Computed values

## monoclinic AuIn8Sn2 [C2/m]
r²SCAN results
unit cell volume: 582.8 Å³
number of formula units Z: 2

## rhombohedral Ge2Se3 [R-3m]
r²SCAN results
unit cell volume (hexagonal axes): 344.2 Å³
number of atoms in the cell: 15
volume per atom: 22.95 Å³

## hexagonal HgSc2Hf2N3 [P63/mmc]
LDA results
cell volume: 213.0 Å³
number of atoms in the cell: 16

## tetragonal Gd3AlO [P-4m2]
PBEsol results
volume of the conventional unit cell (Z = 1): 105.6 Å³

## triclinic C19H15BrO3 [P-1]
r²SCAN+rVV10 results
conventional cell volume: 749.4 Å³
number of atoms in the cell: 76
volume per atom: 9.860 Å³

## NbV2Ga4 [I4/mmm]
r²SCAN results
unit cell volume (14 atoms): 209.7 Å³

## monoclinic Li2In2STe3 [C2]
r²SCAN+D3(BJ)-ATM results
unit cell volume: 477.1 Å³
number of formula units Z: 2

## rhombohedral scandium aluminate [R3c]
PBEsol results
volume of the unit cell (hexagonal axes): 294.2 Å³
number of atoms in the cell: 30

## orthorhombic BaNiGe [Pnma]
r²SCAN results
cell volume V: 302.5 Å³
number of formula units Z: 4

## NaTi2BrCl8 [C2/c]
r²SCAN+U+rVV10 results
unit cell volume: 1210 Å³
number of atoms in the cell: 48
volume per atom: 25.21 Å³

## monoclinic YScO4 [Cm]
mBEEF results
volume of the conventional unit cell (Z = 2): 143.4 Å³

## tetragonal CaAlSiH [P4/nmm]
PBEsol results
cell volume: 128.6 Å³
number of formula units Z: 2
volume per atom: 16.08 Å³

## tetragonal Zr2NbSi2 [P4/mbm]
SG4 results
unit cell volume (Z = 2): 173.3 Å³
volume per atom: 17.33 Å³

## trigonal NaLa2BiSeS [P-3m1]
rev-vdW-DF2 results
cell volume (12 atoms): 356.4 Å³

## low-temperature 4H-strontium manganite
r²SCAN+U results
cell volume V (Z = 8): 467.2 Å³
volume per atom: 11.68 Å³

## hexagonal AuIrO2 [P63/mmc]
HSE06 results
unit cell volume (8 atoms): 104.4 Å³